Simulation summary

At the r2SCAN+rVV10 level, AuF (gold monofluoride) [Pnma] shows a molar heat capacity at constant volume at 50 K of 14.6 J/(mol K), a molar heat capacity at constant volume at 100 K of 27.6 J/(mol K), a molar heat capacity at constant volume at 200 K of 40.4 J/(mol K), a molar heat capacity at constant volume at 298 K of 45.0 J/(mol K), a molar heat capacity at constant volume at 600 K of 48.6 J/(mol K) and a molar heat capacity at constant volume at 1000 K of 49.4 J/(mol K). According to PBEsol+DMFT, BaNiAs2 [Cmcm] has a Sommerfeld constant of 3.672 mJ/(mol K²).